Calculated properties

We ran r2SCAN+U on triclinic Na2LiMnCl6 [#1] and found that its nearest-neighbour Mn–Cl distance is 2.30 angstrom, its nearest-neighbour Li–Cl distance is 2.37 angstrom and its nearest-neighbour Na–Cl distance is 2.71 angstrom. When O as an interstitial at the interface of CoSi2(001) on Si(001), sevenfold (1.69×10¹⁴ per cm²) is calculated with hybrid DFT (HSE06) (remark: another sort of site lies lower; the contact is strongly strained; a lone dopant may differ; an idealized interface; the same calculation in r2SCAN failed its lab check), the E_rel of an interstitial in bulk Si vs. the main interface site is 0.36 eV, the ΔE (main interface site → interfacial interstitial site) is 0.00 eV, the energy difference ΔE for Co-site substitution in the first CoSi2 atomic layer, measured from the main interface site is -0.38 eV and the energy difference, bulk interstitial in CoSi2 minus principal interface site is 1.51 eV.